Computed values

LDA predicts that Ge5 S1 Se1 Te3 (space group Cm, monoclinic) has a min. optical phonon freq. at Γ (imag. as negative) of 44.98 cm⁻¹.

PBEsol predicts that AuCl (space group I41/amd) (+1.5% biaxial strain in the (001) plane) has a min. optical phonon freq. at Γ (imag. as negative) of 30.38 cm⁻¹.